First-principles data

HSEsol gives Li2MoO4 in R-3 a Debye temp. of 342 K.